Computed values

Pt<sub>5</sub>Fe<sub>4</sub> [I4/mmm, #139] by r2SCAN meta-GGA => min. optical phonon freq. at Γ (imag. as negative) 41.51 cm^-1